Formula  Space group  Functional  Result
Au2Pb  Fd-3m, No. 227  DFT (PBE)  volume of the unit cell 534.1 Å³; number of formula units Z 8
LaAgTe2  P3m1, No. 156  r²SCAN+rVV10  volume of the unit cell 135.4 Å³; number of atoms in the cell 4
LaRuGe  P4/nmm, No. 129  HSE06 hybrid DFT  conventional cell volume 132.7 Å³; number of formula units Z 2
AsTe  P6_3/mmc, No. 194  MACE-MPA-0 (machine-learned potential)  unit-cell volume (Z = 2) 103.5 Å³; volume per atom 25.86 Å³
Al2BAs3  I-4m2, No. 119  PET-OMAD-S (machine-learned potential)  unit cell volume 235.4 Å³; number of atoms in the cell 12; volume per atom 19.61 Å³
CaBe2As2  P-3m1, No. 164  r2SCAN meta-GGA  cell volume 88.20 Å³; number of formula units Z 1; volume per atom 17.64 Å³
calcite-type GaBO3  R-3c  PET-OMat-S (machine-learned potential)  unit cell volume (hexagonal axes) 267.9 Å³; number of formula units Z 6
In2BiS  R-3m, No. 166  DFT-LDA  unit-cell volume (hexagonal axes, Z = 3) 303.3 Å³; volume per atom 25.27 Å³
Ti5Nb3B8C4  R-3m  r2SCAN meta-GGA  volume of the unit cell (hexagonal axes) 571.2 Å³; number of formula units Z 3
Ba3TiAl2O9  P-3m1, No. 164  MACE-MPA-0 (machine-learned potential)  volume of the unit cell (15 atoms) 188.4 Å³; volume per atom 12.56 Å³
ZnVO3  P-1, No. 2  PET-OMat-S (machine-learned potential)  cell volume 144.7 Å³; number of atoms in the cell 10
Mg4PdAu3Al2  C2, No. 5  DFT (PBEsol)  unit cell volume 364.1 Å³; number of atoms in the cell 20